DFT results

Within r2SCAN+U, NiCu2GeO4 (P2/m) is found to have an elastic tensor component C46 of 0.7 GPa. Within r2SCAN+rVV10, amorphous Si0.53Mg0.39La0.08OxNy (N/(N+O) = 0.15) (remark: a learned potential made the glass) is found to have a material density of 3.21 g/cc. PrLuSe3 (Cmcm) was studied in r2SCAN+rVV10 and r2SCAN, where its frequency ω of the strongest infrared-active mode equals 146 cm^-1, its intensity of the strongest infrared line equals 441 km/mol, its total infrared intensity equals 1427 km/mol and its maximum polar-mode LO frequency ωLO equals 235 cm^-1. Bi3Ca5 (P6_3/mcm) was studied in r2SCAN+rVV10, where its density of states at the Fermi level with spin-orbit coupling equals 0.10 per eV per atom. NbNaO2 (P6_3/mmc) was studied in HSE06, where its computed bandgap energy equals 2.30 eV. Within r2SCAN+U, Li2Cr3WO8 (Cc) is found to have a W-site Vzz of 14.6 ×10²¹ V/m² and an asymmetry parameter of the electric field gradient at W of 0.86. FeNi3Se4 (P-3m1) (double counting: fixed, kelvin: 600) was studied in r2SCAN+DMFT at 600 K with a fixed double counting, where its DMFT magnetic-ion character of the band-edge states (lesser of the two edge values, 0 if there is no gap or a broad band defines it) equals 0.00 %. Au2Sb (C2/m) was studied in r²SCAN, where its DOS at the Fermi level equals 0.36 per eV per atom. PtNiZr2 (P2_1/m) was studied in r²SCAN, where its Zr 4d electron count per atom (filled states) equals 3.0, its centroid of the occupied Zr 4d PDOS (EF = 0) equals -2.50 eV, its Ni 3d electron count per atom (filled states) equals 8.8, its centroid of the occupied Ni 3d PDOS (EF = 0) equals -2.16 eV, its Pt 5d electron count per atom (filled states) equals 8.8 and its centroid of the occupied Pt 5d PDOS (EF = 0) equals -4.39 eV. Within r²SCAN, CaBa3Sb2O9 (P-3m1) is found to have a hole eff. mass (ab plane) of 2.1 m_0 and a hole effective mass along the c axis of 2.8 m_0. Within r²SCAN, InAg6Mg3 (P2_1/m) is found to have a formation enthalpy of -0.14 eV per atom. an ordered FeGe0.5Si0.5(001) slab (P4/mmm) (spin-paired calculation) was studied in r2SCAN+rVV10, where its surface energy equals 1.71 J m-2.